NaSnBr3 (sodium tin bromide) in P63 / r2SCAN+rVV10 / density 4.00 g/cm³ / cohesive energy 2.98 eV/atom
BOBr in P41 / r2SCAN meta-GGA / density 2.53 g/cm³ / energy above competing phases 77 meV/atom / cohesive energy 5.05 eV/atom
KBr2Cl in P4/nmm / r2SCAN+rVV10 / density 2.79 g/cm³ / cohesive energy 2.42 eV/atom
RbB3O5 in C2 / r2SCAN meta-GGA / density 3.09 g/cm³ / cohesive energy 6.27 eV/atom
LiY2Si2 (lithium yttrium silicide) in P4/mbm / DFT (PBE) / density 3.73 g/cm³ / energy above competing phases 48 meV/atom / cohesive energy 4.49 eV/atom / states at Fermi level 0.63 per eV per atom
LaCoO3 (lanthanum cobalt oxide) in P-1 / r2SCAN meta-GGA / density 7.18 g/cm³ / cohesive energy 5.99 eV/atom; vs lab value: LaCoO3 (R-3c): density = 7280 kg/m³ (298 K, from lattice constants)
AgTaF6 (silver tantalum fluoride) in R-3 / r2SCAN+U / density 5.17 g/cm³
Ti2TaGe2 (titanium tantalum germanide) in Cmmm / r2SCAN meta-GGA / density 8.71 g/cm³ / energy above competing phases 38 meV/atom / cohesive energy 5.61 eV/atom / states at Fermi level 0.43 per eV per atom